Calculated properties

1. Sc<sub>2</sub>H<sub>2</sub>IBr<sub>3</sub> [P3m1, trigonal]: HSE06+BSE refractive index at 589 nm with excitons 2.618